[r2SCAN+rVV10] Cs₂Tl₂NiPdSe₄ (space group Pmm2), 1 + 1 superlattice: mean atomic volume = 28.9 Å³ per atom
[r2SCAN] Ag4Sb (space group I4/m): mean atomic volume = 19.0 Å³ per atom
[r2SCANh] Ag23PbZnO4(PO4)7 (space group P1): mean atomic volume = 13.8 Å³ per atom
[LDA] MgAu2SnTe4 (space group I-4): mean atomic volume = 32.2 Å³ per atom
[PBEsol] Fr₂NaInF₆ (space group Fm3̄m): mean atomic volume = 18.1 Å³ per atom
[r2SCAN] CsAuHg (space group Pmma): mean atomic volume = 37.4 Å³ per atom
[r2SCAN+SOC] V₄Rh (space group I4/m): mean atomic volume = 13.2 Å³ per atom
[r2SCAN] Ta₉NbO₂₅ (space group I4̄): mean atomic volume = 13.7 Å³ per atom